| compound | space group | case | theory | quasiparticle weight Z at the Fermi level by G0W0 from r2SCAN | narrowing of the bands at the Fermi level by G0W0 from r2SCAN [%] | occupied bandwidth by G0W0 from r2SCAN [eV] |
|---|---|---|---|---|---|---|
| N18Sc8Ti9Zn | No. 12 | start: r²SCAN | G0W0 from r²SCAN | 0.66 | 0.00 | 8.52 |